Calculated properties

Compound  Space group  System  experiment  Functional  Remark  Result
MgSnSb  Cm  -  -  r2SCAN+rVV10  -  interband ε2 (0.5 eV) 6.8; interband ε2 (0.75 eV) 5.1; interband ε2 (1 eV) 4.9; interband ε2 (1.25 eV) 4.0; interband ε2 (1.5 eV) 6.9; interband ε2 (2 eV) 10
Sn3TeSeS4  -  sheet  -  rSCAN  doubtful  hole mass (harmonic mean over directions) 0.587 m_e
4H-ZnS  P63mc  uniaxially strained by -1% along [11-20]  unstrained ZnS (cubic): refractive index 2.368 (wavelength not clearly stated); unstrained ZnS (zincblende, F-43m): electronic permittivity 5  PBEsol  -  lowest optical phonon at the zone centre (negative if imaginary) 54.87 cm⁻¹; mean electronic relative permittivity 6.063; long-wavelength refractive index (mean over directions) 2.462
Pt6AuB3  P1  -  -  r2SCAN  -  absorption of a small sphere in water (400 to 700 nm) 15 μm²/μm³; absorption of a small sphere in water (700 to 1350 nm) 5.0 μm²/μm³
V2O3F  Imma  300 K  -  r2SCAN+U  -  lattice thermal conductivity within one 100 nm grain (a) 16 W/(m K); lattice thermal conductivity within one 100 nm grain (b) 10 W/(m K); lattice thermal conductivity within one 100 nm grain (c) 5.8 W/(m K)
Fe2C  P-31m  -  -  r2SCAN  -  volume 10 Å³/atom
TbAl4  Imma  -  -  r2SCAN  -  width of hyperbolic range 0.00 eV; mean interband ε2 from 800 to 2500 nm 54
SrMn(PO4)2  P-3  -  -  HSE06  -  sizes of the largest moments within atomic spheres (Mn) 2.61 μB